First-principles data

cotunnite-type SnCl$_2$
functional: r²SCAN+D4
unit cell volume: 322.8 Å³
number of formula units Z: 4
volume per atom: 26.90 Å³

Sc$_2$SeTe$_2$ (R3m, No. 160)
functional: r²SCAN+rVV10
unit cell volume (hexagonal axes, Z = 6): 838.8 Å³

wurtz-stannite MnCu$_2$SiS$_4$
functional: DFT (r2SCAN)
unit cell volume (Z = 2): 294.4 Å³

CdI2-type ZrSe$_2$
functional: r²SCAN+rVV10
unit cell volume: 76.86 Å³
number of atoms in the cell: 3

SnCeCl$_6$ (P$\bar{3}$1c, No. 163)
functional: r²SCAN+rVV10
unit cell volume: 464.0 Å³
number of atoms in the cell: 16

UPt$_3$Rb$_2$Se$_6$ (Fmmm, No. 69)
functional: r²SCAN+rVV10
unit cell volume: 2610 Å³
number of formula units Z: 8

Cu$_2$AuTi (Fm$\bar{3}$m, No. 225)
functional: DFT (r2SCAN)
unit cell volume: 222.8 Å³
number of formula units Z: 4

TiGaIn$_3$Fe$_6$MnO$_{18}$ (Pc, No. 7)
functional: r²SCAN+U
unit cell volume: 678.0 Å³
number of formula units Z: 2
volume per atom: 11.30 Å³

Co$_2$B (I4/mcm, No. 140)
functional: MACE-MPA-0 (machine-learned potential)
unit cell volume: 103.5 Å³
number of formula units Z: 4

InLaSe$_2$ (Fd$\bar{3}$m, No. 227)
functional: r²SCAN+rVV10
unit cell volume (64 atoms): 1994 Å³

VMoS$_3$Te (P3m1, No. 156)
functional: DFT (LDA)
unit cell volume (Z = 1): 109.2 Å³

Al$_2$Mg$_2$Se$_3$S$_2$ (P$\bar{3}$m1, No. 164)
functional: rev-vdW-DF2
unit cell volume: 199.6 Å³
number of formula units Z: 1